With HSE06 + SOC, we obtain for holes in SiO2 (space group R-3) (remark: The holes are so heavy that they may hop rather than move in bands, which the calculation assumes) a Seebeck coefficient at 600 K (doping 1e+18 per cm³) of 794 μV/K, a Seebeck coefficient at 600 K (doping 1e+19 per cm³) of 596 μV/K, a Seebeck coefficient at 600 K (doping 1e+20 per cm³) of 397 μV/K and a Seebeck coefficient at 600 K (doping 1e+21 per cm³) of 196 μV/K. With HSE06 + SOC, we obtain for holes in the valence band of C7H6CuIN4 (space group C2) (remark: The holes are so heavy that they may hop rather than move in bands, which the calculation assumes) a Seebeck coefficient at 600 K (doping 1e+18 per cm³) of 731 μV/K, a Seebeck coefficient at 600 K (doping 1e+19 per cm³) of 533 μV/K, a Seebeck coefficient at 600 K (doping 1e+20 per cm³) of 334 μV/K and a Seebeck coefficient at 600 K (doping 1e+21 per cm³) of 136 μV/K.